Calculated properties

Task: estimate the r2SCAN+rVV10 result for Ni3PdTe8 [C2/m].
Answer: theoretical layer band gap 0.00 eV

Task: estimate the r2SCAN+SOC result for holes in cesium hexaiodostannate double perovskite (remark: The undoped crystal's own electrons and holes change the coefficient by 10 μV/K or more up to 10¹⁸ per cm³ at 300 K, up to 10¹⁹ at 600 K and up to 10²⁰ at 900 K, and the second set's often at heavier doping and lower temperature too. Those values, of which some even have their sign reversed, hang on the gap, and on giving electrons and holes the same relaxation time. r2SCAN usually makes a gap too narrow. HSE06 gives these bands a gap of 0.64 eV).
Answer: Seebeck coefficient at 600 K (doping 1e+18 per cm³) -96 μV/K, Seebeck coefficient at 600 K (doping 1e+19 per cm³) 119 μV/K, Seebeck coefficient at 600 K (doping 1e+20 per cm³) 256 μV/K and Seebeck coefficient at 600 K (doping 1e+21 per cm³) 113 μV/K